Calculated properties

* chalcopyrite zinc tin nitride (I-42d), free holes: HSE06 + SOC Seebeck coefficient at 900 K (doping 1e+18 per cm³) 753 μV/K, Seebeck coefficient at 900 K (doping 1e+19 per cm³) 563 μV/K, Seebeck coefficient at 900 K (doping 1e+20 per cm³) 366 μV/K, Seebeck coefficient at 900 K (doping 1e+21 per cm³) 180 μV/K
* AgAsLaO (P4/nmm): r²SCAN reflectance (450 nm) 27 %, reflectance (550 nm) 19 %, reflectance (633 nm) 15 %, reflectance (650 nm) 14 %